DFT results

Crystal  Symmetry  Theory  Result
InGaP2  Cmmm  r2SCAN  cell volume (16 atoms) 386.7 Å³; volume per atom 24.17 Å³
YSc6Rh2  C2/c  PBE  cell volume (36 atoms) 820.8 Å³; volume per atom 22.80 Å³
Y2Sc2GaN5  C2/m  PBEsol  cell volume (Z = 2) 244.7 Å³
NaYS2  R-3m  mBEEF  cell volume (hexagonal axes) 271.1 Å³; number of atoms in the cell 12